DFT results

* cubic strontium titanium trioxide (Pm-3m, no. 221): DFT-PBE elastic stiffness constant C33 314 GPa, elastic stiffness constant C44 110 GPa, elastic stiffness constant C66 110 GPa [lab value: C44 122 GPa (cubic perovskite)]